Simulation summary

InGaSe2 (space group #51), two-dimensional crystal, 2 layers by r2SCAN+D3(BJ) → cleavage energy 0.3 J/m²
ScTaS4 (space group #10), two-dimensional crystal, 2 layers by HSE06+D3 → cleavage energy 0.3 J/m²
ZnMoF6 (space group C2/m), sheet, 2 layers by r2SCAN+rVV10 → cleavage energy 0.3 J/m²
AgNCO (space group P21/m), sheet, 1 layer by HSE06+D3 → cleavage energy 0.5 J/m²
InSe2 (space group #12), two-dimensional crystal, 2 layers by HSE06+D3 → cleavage energy 0.2 J/m²
PdNb2S6 (space group #12), two-dimensional crystal, 2 layers by rev-vdW-DF2 → cleavage energy 0.4 J/m²
ScInSnF6 (space group #143), two-dimensional crystal, 1 layer by rVV10 → cleavage energy 0.4 J/m²
ReSeTe (space group #2), two-dimensional crystal, 2 layers by HSE06+D3 → cleavage energy 0.3 J/m²